Simulation summary

Mg2Hg4Te3Se3 in P1 | PET-OMat-S (machine-learned potential) | formation energy -0.44 eV per atom
TiTaMn2 in P4/mmm | r²SCAN | formation energy -0.12 eV per atom
chalcopyrite silver gallium sulfide | GGA-PBEsol | formation energy -0.52 eV per atom; vs measured: formation enthalpy = -302.8 kJ/mol (298 K, EMF)
cubic InNiIrSc in F$\bar{4}$3m, no. 216 | BLYP | formation energy -0.50 eV per atom
NbRu5 in Cmmm | r²SCAN | formation energy -0.05 eV per atom
hexagonal Zn$_3$Pd in P6$_3$/mmc, no. 194 | HSE | formation energy -0.42 eV per atom
tetragonal ZnVZr$_2$ in P4/mmm, no. 123 | r²SCAN | formation energy -0.18 eV per atom
monoclinic SnHgCu$_2$TeSe$_3$ in Cm, no. 8 | r2SCAN+rVV10 | formation energy -0.27 eV per atom